Simulation summary

| Crystal | Space group | Method | Result |
|---|---|---|---|
| As1 Ga1 Li1 | P6<sub>3</sub>/mmc | PBEsol | conventional cell volume (Z = 2) 101.1 Å³ |
| B10 C2 Ti7 | R-3m | r2SCAN | conventional cell volume (hexagonal axes) 505.0 Å³; number of formula units Z 3 |
| Br4 I2 Rb2 Te1 | C2/m | optB88-vdW | conventional cell volume (18 atoms) 693.0 Å³; volume per atom 38.50 Å³ |
| F4 H7 Mg6 N1 O10 | P2<sub>1</sub> | r2SCAN+rVV10 | conventional cell volume (56 atoms) 540.4 Å³ |
| Pt3 Ta1 | Pm-3m | r2SCAN | conventional cell volume (Z = 1) 62.61 Å³ |
| Mo2 N3 Ru1 | Cmc2<sub>1</sub> | PBEsol | conventional cell volume (24 atoms) 233.8 Å³ |
| chalcopyrite CuAlSe<sub>2</sub> | - | PBEsol | conventional cell volume 341.4 Å³; number of atoms in the cell 16 |
| Ca15 Ge7 O32 Si2 | P1 | r2SCAN | conventional cell volume 801.4 Å³; number of formula units Z 1 |
| wolframite-type InTaO<sub>4</sub> | - | MACE-MPA-0 (machine-learned potential) | conventional cell volume (12 atoms) 150.5 Å³ |
| FePt2Hg | P4/mmm | HISS | conventional cell volume (Z = 1) 63.40 Å³; volume per atom 15.85 Å³ |
| Ag1 Cs2 F6 Tl1 | Fm-3m | r2SCAN+SOC | conventional cell volume 767.5 Å³; number of formula units Z 4 |
| As1 Br1 Mo1 | R3m | LDA | conventional cell volume (hexagonal axes, Z = 3) 173.4 Å³; volume per atom 19.27 Å³ |
| elpasolite K2NaScF6 | Fm-3m | PBEsol | conventional cell volume 605.7 Å³; number of atoms in the cell 40; volume per atom 15.14 Å³ |
| Mg1 O3 Ti1 | C2/m | SevenNet-0 (machine-learned potential) | conventional cell volume 238.7 Å³; number of atoms in the cell 20 |
| α-quartz SiO2 | P3221 | MACE-MPA-0 (machine-learned potential) | conventional cell volume 120.4 Å³; number of formula units Z 3 |
| In2GaAlSb3As | P1 | r2SCAN | conventional cell volume 242.0 Å³; number of atoms in the cell 8 |
| Al1 Ta1 | P4/mmm | PBE | conventional cell volume 33.64 Å³; number of formula units Z 1; volume per atom 16.82 Å³ |
| La2MgMoO6 | P21/c | r2SCAN+U | conventional cell volume 254.8 Å³; number of formula units Z 2 |
| As1 Ca1 Cd1 Sb1 Sr1 | Cmc2<sub>1</sub> | MACE-MPA-0 (machine-learned potential) | conventional cell volume 589.8 Å³; number of atoms in the cell 20 |
| lawrencite (FeCl2) | R-3m | rev-vdW-DF2 | conventional cell volume (hexagonal axes) 184.2 Å³; number of formula units Z 3 |
| Cu2MgSnS4 | P-3m1 | CHGNet 0.3.0 (machine-learned potential) | conventional cell volume (Z = 1) 184.1 Å³; volume per atom 23.01 Å³ |
| Rb4SSe | P4/mmm | HSE06 | conventional cell volume (6 atoms) 248.8 Å³ |
| Mg11 Se12 Zn1 | P3m1 | r2SCAN+rVV10 | conventional cell volume 1451 Å³; number of formula units Z 3 |
| Mg2 Pb1 S4 Sn1 | Cmmm | PBEsol | conventional cell volume (16 atoms) 345.1 Å³; volume per atom 21.57 Å³ |